r2SCAN+rVV10 gives amorphous Al56Si44 oxynitride with 44% N (remark: a learned potential made the glass; this method failed its lab check; its conductivities tend to be low) a thermal conductivity at 300 K from Allen-Feldman theory of 1.34 W m⁻¹ K⁻¹ and a thermal diffusivity a (T = 300 K) of 0.602 mm²/s.
r2SCAN meta-GGA gives Cd3Zn3S2Te4 (P3m1) a reciprocal of the direction-averaged inverse hole effective mass of 0.315 m_e.